Calculated properties

| Compound | Space group | Theory | Field gradient Vzz (Al) [×10²¹ V/m²] |
|---|---|---|---|
| AlCr5S8 | No. 216 | r²SCAN | 0.00 |